Computed values

crystal, method, remark, result
film of B2 TiRe(100) on orthorhombic GeAsSe(001), r2SCAN+rVV10, this method failed a lab check: work of separation, work of separation 3.11 J/m2
Fm-3m SrSe(100) on P4/nmm SrHBr(001), r2SCAN+rVV10, -, work of separation 0.52 J/m2; shortest interatomic distance across the interface 3.06 angstrom; interface dipole -0.52 eV
film of hexagonal YCu5(11-21) on monoclinic Al2O3(100), r2SCAN+rVV10, this method failed a lab check: work of separation, work of separation 0.775 J/m2
R-3c Fe2O3(01-12) on I41/a CaMoO4(001), r2SCAN+rVV10, -, work of separation 1.43 J/m2; shortest interatomic distance across the interface 2.03 angstrom; interface dipole 0.36 eV